DFT results

[r2SCAN+rVV10] MgNi5As4 [C2]: volume of the unit cell (Z = 16) = 2235 Å³
[r2SCAN] CsNb2Se4 [Pmm2]: unit cell volume (Z = 2) = 393.8 Å³